## rubidium sulfide (Rb2S5) in P212121, (001) facet
r2SCAN+rVV10 results
surface energy per unit area: 0.21 J/m^2

## praseodymium zinc germanide (Pr2Zn6Ge3) in P-62m
r²SCAN results
rms atomic displacement of praseodymium per Cartesian direction at 298 K: 0.077 Å
rms atomic displacement of zinc per Cartesian direction at 298 K: 0.108 Å
rms atomic displacement of germanium per Cartesian direction at 298 K: 0.080 Å